Calculated properties

- WMo3 (space group Pm-3n): r2SCAN, quasi-harmonic to first order, at constant pressure, with the electrons' part, if any C_P (r²SCAN, T = 300 K) 95.6 J/(mol K)
- SrFe₂O₄ (space group P2₁, #4): r2SCAN, quasi-harmonic to first order, at constant pressure, with the electrons' part, if any C_P (r²SCAN, T = 300 K) 139.3 J/(mol K)
- Sc₃Ir (space group Pnma, #62): r2SCAN, quasi-harmonic to first order, at constant pressure, with the electrons' part, if any C_P (r²SCAN, T = 300 K) 98.0 J/(mol K)
- Cu₃In (space group P6₃/mmc, #194): r2SCAN, quasi-harmonic to first order, at constant pressure, with the electrons' part, if any C_P (r²SCAN, T = 300 K) 100.4 J/(mol K)